Q: What does r2SCAN meta-GGA give for Pt4Cu3Al (space group I4/mmm)?
A: The unit cell volume is 217.6 Å³ and the number of formula units Z is 2.

Task: estimate the HSE06 hybrid DFT result for Ta2Nb3 (space group Fmmm).
Answer: unit cell volume 359.3 Å³ and number of formula units Z 4